Compound & Symmetry & Case & Functional & Result \\
\hline
(10-10) ordered InP0.5Sb0.5 surface & #164 & 3.4 Å film & PBEsol+D3(BJ) & work function 4.5 eV \\
Ga4SnSb2Se & I-42m & - & DFT-r2SCAN & a-axis lattice thermal conductivity at 300 K (r2SCAN, phonon BTE) 10.34 W/(m·K); lattice thermal conductivity along the b axis at 300 K (BTE, r2SCAN) 10.34 W/(m·K); lattice thermal conductivity along the c axis at 300 K (BTE, r2SCAN) 8.67 W/(m·K); phonon mean free path at 50% cumulative lattice thermal conductivity at 300 K (BTE, r2SCAN) 129.8 nm; mean κ_lat at 300 K with no phonon–isotope scattering (r2SCAN phonon BTE) 9.95 W/(m·K); proportion of heat-carrying phonon scattering due to four-phonon interactions in an r2SCAN BTE calculation at 300 K 11.7 % \\